Simulation summary

Calculations on Cs3RaCu4(SO4)8 in P1 with r2SCAN+U (remark: the magnetic order is undecided) yield a total spin moment of 3.00 μB/formula unit.
Calculations on FeCoPt in I4mm with DFT-LDA yield a total spin moment of 4.54 μB/formula unit.
With r²SCAN, we obtain for ScMnNi in Imma a total spin moment of 3.01 μB/formula unit.
With r²SCAN, we obtain for Fe5TaZr2B2 in P4/mbm a total spin moment of 0.00 μB/formula unit.
Calculations on Pd3Rh3Ru12Li2 in P-6m2 with r²SCAN yield a total spin moment of 0.00 μB/formula unit.
Calculations on MoVSc2O6 in R3 with r2SCAN+U yield a total spin moment of 0.00 μB/formula unit.
Calculations on Sn2Pu in Cmmm with DFT-LDA yield a total spin moment of 0.00 μB/formula unit.
Calculations on CsRb2EuF6 in C2/m with r²SCAN yield a total spin moment of 6.0 μB/formula unit.
Calculations on Pt3Ni2Th in P6/mmm with r²SCAN yield a total spin moment of 0.00 μB/formula unit.
Calculations on NH4I3 in R3m with r2SCAN+D4 yield a total spin moment of 0.00 μB/formula unit.
With PBE+U, we obtain for Cr3O8 in P-1 (remark: the magnetic order is undecided) a total spin moment of 0.00 μB/formula unit.
With GGA-PBEsol, we obtain for Mn8CN in Fm-3m (remark: doubtful; another spin order may be lower) a total spin moment of 1.59 μB/formula unit.